DFT results

At the MACE-MPA-0+D3(BJ) (machine-learned potential) level, Cu2ZnI4 [#42] shows a B_0 of 25 GPa.